Computed values

CuPrSrSe3 [Pnma, orthorhombic]
functional: r2SCAN+rVV10 shifted to the HSE06 gap
refractive index n along [100] at λ = 589 nm: 2.88
refractive index nb at 589 nm: 2.88
c-axis refractive index at 589 nm: 2.84